DFT results

Hf2TiIr3 (Immm) by r²SCAN => cell volume (Z = 2) 202.6 Å³
MgHgSe2 (R3m) by GAM => cell volume (hexagonal axes) 360.4 Å³, number of formula units Z 3